[r2SCAN] Zr7O8N4 in P1, interstitial F: E_b of one added F atom = 1.95 eV, excess volume of the cell with one added F atom over the pristine cell = 4.4 Å3, net spin moment change of the simulation cell after inserting one fluorine atom = 1 μ_B
[r2SCAN] CrN2 in P63/mmc, F interstitial (F_i): E_b of one added F atom = -4.75 eV, excess volume of the cell with one added F atom over the pristine cell = 15.7 Å3, net spin moment change of the simulation cell after inserting one fluorine atom = 1 μ_B